DFT results

DFT (r2SCAN) gives LiPtAu2O4 (C2/m) a conventional cell volume of 193.8 Å³, a number of formula units Z of 2 and a volume per atom of 12.11 Å³.
PET-MAD-S 1.6+D3(BJ) (machine-learned potential) predicts that In2AlP2As (Cm) has a volume of the unit cell (Z = 2) of 291.5 Å³ and a volume per atom of 24.30 Å³.
DFT (r2SCAN) gives SrPdCuAs2 (P4/nmm) a volume of the conventional unit cell of 194.6 Å³, a number of formula units Z of 2 and a volume per atom of 19.46 Å³.
PET-OMAD-S (machine-learned potential) gives HfZrSiN3 (I4mm) a unit cell volume (12 atoms) of 126.7 Å³ and a volume per atom of 10.56 Å³.
DFT (r2SCAN) predicts that Na2PdO2 (Immm) has a unit cell volume of 134.5 Å³ and a number of atoms in the cell of 10.
DFT (r2SCAN) predicts that CaPbHf2O6 (Amm2) has a unit cell volume (20 atoms) of 270.5 Å³.
DFT (r2SCAN) predicts that In4Sb3Se (Pmm2) has a unit cell volume of 221.9 Å³, a number of atoms in the cell of 8 and a volume per atom of 27.73 Å³.
r2SCAN+U gives CuMnF6 (R-3) a cell volume (hexagonal axes, 24 atoms) of 276.0 Å³.
DFT (r2SCAN) predicts that Os3Sn7 (Im-3m) has a unit cell volume (Z = 4) of 838.4 Å³.
DFT-PBEsol gives V2MoTi (Immm) a cell volume V (8 atoms) of 113.8 Å³.
PET-OMat-S (machine-learned potential) predicts that MnAs2O6 (P-31m) has a unit-cell volume of 98.85 Å³ and a number of atoms in the cell of 9.
SevenNet-l3i5 (machine-learned potential) gives W2MoGe3Si3 (Cm) a unit cell volume of 262.3 Å³, a number of formula units Z of 2 and a volume per atom of 14.57 Å³.
MACE-MPA-0 (machine-learned potential) predicts that monoclinic hafnia has a unit cell volume of 141.0 Å³ and a number of formula units Z of 4.
DFT (r2SCAN) predicts that RuAuCd2In2 (P4/mmm) has a unit cell volume (24 atoms) of 535.2 Å³ and a volume per atom of 22.30 Å³.
DFT-PBE predicts that Sc2TaNbN4 (P-6m2) has a volume of the conventional unit cell (8 atoms) of 87.16 Å³ and a volume per atom of 10.89 Å³.
DFT (r2SCAN) predicts that Y4SnSbSe2 (P2/m) has a conventional cell volume (8 atoms) of 217.4 Å³ and a volume per atom of 27.18 Å³.